Crystal, Space group, System, Functional, Remark, Result
La2BiInO7, "Imma, #74", free carriers (electrons), r2SCAN + spin-orbit coupling, -, Seebeck coefficient at 300 K and a carrier concentration of 1e+18 cm⁻³ -389 μV/K; Seebeck coefficient at 300 K and a carrier concentration of 1e+19 cm⁻³ -200 μV/K; Seebeck coefficient at 300 K and a carrier concentration of 1e+20 cm⁻³ -64 μV/K
ilmenite-type ZnSnO3, R-3, holes, HSE06 + spin-orbit coupling, -, Seebeck coefficient at 300 K and a carrier concentration of 1e+18 cm⁻³ 804 μV/K; Seebeck coefficient at 300 K and a carrier concentration of 1e+19 cm⁻³ 606 μV/K; Seebeck coefficient at 300 K and a carrier concentration of 1e+20 cm⁻³ 408 μV/K; Seebeck coefficient at 300 K and a carrier concentration of 1e+21 cm⁻³ 214 μV/K
Zn2Sn3O8, "C2/m, #12", p-type conduction, r2SCAN + spin-orbit coupling, -, Seebeck coefficient at 300 K and a carrier concentration of 1e+18 cm⁻³ 725 μV/K; Seebeck coefficient at 300 K and a carrier concentration of 1e+19 cm⁻³ 526 μV/K; Seebeck coefficient at 300 K and a carrier concentration of 1e+20 cm⁻³ 330 μV/K; Seebeck coefficient at 300 K and a carrier concentration of 1e+21 cm⁻³ 145 μV/K
cubic CsPbF3, Pm-3m, holes, HSE06 + spin-orbit coupling, -, Seebeck coefficient at 300 K and a carrier concentration of 1e+18 cm⁻³ 353 μV/K; Seebeck coefficient at 300 K and a carrier concentration of 1e+19 cm⁻³ 168 μV/K; Seebeck coefficient at 300 K and a carrier concentration of 1e+20 cm⁻³ 49 μV/K
KBe2B3O7, "C2/c, #15", p-type conduction, r2SCAN + spin-orbit coupling, -, Seebeck coefficient at 300 K and a carrier concentration of 1e+18 cm⁻³ 723 μV/K; Seebeck coefficient at 300 K and a carrier concentration of 1e+19 cm⁻³ 524 μV/K; Seebeck coefficient at 300 K and a carrier concentration of 1e+20 cm⁻³ 328 μV/K; Seebeck coefficient at 300 K and a carrier concentration of 1e+21 cm⁻³ 143 μV/K
Ga2Te3, Imm2, holes, r2SCAN + spin-orbit coupling, "The undoped crystal's own electrons and holes change the coefficient by 10 μV/K or more up to 10¹⁸ per cm³ at 600 K and up to 10¹⁹ at 900 K, and the second set's often at heavier doping and lower temperature too. Those values, of which some even have their sign reversed, hang on the gap, and on giving electrons and holes the same relaxation time. r2SCAN usually makes a gap too narrow. HSE06 gives these bands a gap of 0.92 eV", Seebeck coefficient at 300 K and a carrier concentration of 1e+18 cm⁻³ 544 μV/K; Seebeck coefficient at 300 K and a carrier concentration of 1e+19 cm⁻³ 346 μV/K; Seebeck coefficient at 300 K and a carrier concentration of 1e+20 cm⁻³ 152 μV/K; Seebeck coefficient at 300 K and a carrier concentration of 1e+21 cm⁻³ 24 μV/K
ZnBeSe2, "Cm, #8", free carriers (electrons), r2SCAN + spin-orbit coupling, -, Seebeck coefficient at 300 K and a carrier concentration of 1e+18 cm⁻³ -342 μV/K; Seebeck coefficient at 300 K and a carrier concentration of 1e+19 cm⁻³ -197 μV/K; Seebeck coefficient at 300 K and a carrier concentration of 1e+20 cm⁻³ -111 μV/K; Seebeck coefficient at 300 K and a carrier concentration of 1e+21 cm⁻³ -32 μV/K
Ba4B2ON4, Cmce, holes, HSE06 + spin-orbit coupling, -, Seebeck coefficient at 300 K and a carrier concentration of 1e+18 cm⁻³ 658 μV/K; Seebeck coefficient at 300 K and a carrier concentration of 1e+19 cm⁻³ 459 μV/K; Seebeck coefficient at 300 K and a carrier concentration of 1e+20 cm⁻³ 260 μV/K; Seebeck coefficient at 300 K and a carrier concentration of 1e+21 cm⁻³ 69 μV/K